First-principles data

We ran PBE on MgGa3 (I4/mmm) and found that its formation energy per atom is -0.1 eV per atom.

We ran r²SCAN+U on Cs2Fe4O9 (P-3m1) and found that its formation energy per atom is -1.3 eV per atom.

We ran r²SCAN+rVV10 on TlBiTe2 (C2/m) and found that its formation energy per atom is -0.3 eV per atom.

When Rh3PbSn2 (P6/mmm) is calculated with r2SCAN, the formation energy per atom is -0.4 eV per atom.

When BaSr3Sb2O (I4mm) is calculated with r2SCAN, the formation energy per atom is -1.8 eV per atom.

We ran r²SCAN+rVV10 on BaC6 (P63/mmc) and found that its formation energy per atom is -0.2 eV per atom.

We ran r²SCAN+rVV10 on ScVO2(SeO3)2 (P21/c) and found that its formation energy per atom is -2.0 eV per atom.

When MnAs (Fm-3m) is calculated with HSE06, the formation energy per atom is -0.4 eV per atom. Experiment gives MnAs (P63/mmc) a formation enthalpy of -13.7 kcal/mol (298 K).

We ran r²SCAN+rVV10 on Bi2NpO6Cl (P-3) (nonmagnetic calculation) and found that its formation energy per atom is -1.8 eV per atom.

We ran r2SCAN on LiOsAs (P4/nmm) and found that its formation energy per atom is -0.3 eV per atom.

We ran PBE+D3(BJ) on Ag2H2PCl (Pm) and found that its formation energy per atom is 0.1 eV per atom.

We ran r²SCAN+U on BeCrF6 (R-3) and found that its formation energy per atom is -2.9 eV per atom.

We ran r2SCAN on LiBa2ReN4 (P21/m) and found that its formation energy per atom is -1.0 eV per atom.

We ran r2SCAN on LaAuAl4Ge2 (R-3m) and found that its formation energy per atom is -0.5 eV per atom.

We ran r²SCAN+rVV10 on NH4FeF3 (P-4m2) and found that its formation energy per atom is -1.5 eV per atom.

When AgP4Br (P21) is calculated with r2SCAN, the formation energy per atom is -0.1 eV per atom.

When VCoB3 (Cmcm) is calculated with r2SCAN, the formation energy per atom is -0.6 eV per atom.

When Ta2VNbC2 (P3m1) is calculated with PBEsol, the formation energy per atom is -0.6 eV per atom.

We ran r2SCAN on BaRhCd2F (I4/mmm) and found that its formation energy per atom is -1.3 eV per atom.

We ran r2SCAN on KNaNb2O6 (Cm) and found that its formation energy per atom is -2.7 eV per atom.

We ran r²SCAN+U+rVV10 on Tl3Ni2MnCl9 (Cmmm) and found that its formation energy per atom is -1.2 eV per atom.

We ran r²SCAN+U on KNa2MnF6 (P-3) and found that its formation energy per atom is -2.9 eV per atom.

We ran r²SCAN+U on BaMnFe3O7 (P21) and found that its formation energy per atom is -2.0 eV per atom.

We ran r²SCAN+rVV10 on BaPb2S3 (Cmcm) and found that its formation energy per atom is -1.2 eV per atom.